Calculated properties

Calculations on CaCu5-type LaNi5 (P6/mmm) with r2SCAN meta-GGA yield a magnetic moment per formula unit of 1.81 μB. Calculations on Al<sub>6</sub>CrGa<sub>12</sub> (P-1) with r2SCAN meta-GGA yield a net magnetisation of 0.00 μB per formula unit. With HSE06 hybrid DFT, we obtain for MgO2 (Pa-3) a magnetic moment per formula unit of 0.00 μB. Calculations on CsPrS2 (R-3m) with r2SCAN+rVV10 (remark: 4f moments left out) yield a net magnetic moment of 0.00 μB/formula unit. Calculations on Ag<sub>3</sub>MnTi<sub>4</sub> (P4/mmm) with GGA-PBEsol (remark: another spin order may be lower) yield a magnetic moment of 1.41 μB/formula unit. Calculations on EuGa<sub>6</sub>Na (P4/mmm) with GGA-PBE (remark: another spin order may be lower) yield a total magnetic moment per formula unit of 6.85 μB. With GGA-PBE, we obtain for LiMg<sub>2</sub>Si (Fm-3m) a total spin moment of 0.00 μB/formula unit. Calculations on Ir<sub>2</sub>Ni<sub>2</sub>S<sub>5</sub> (Cm) with r2SCAN+rVV10 yield a total magnetic moment of 0.00 μB per formula unit.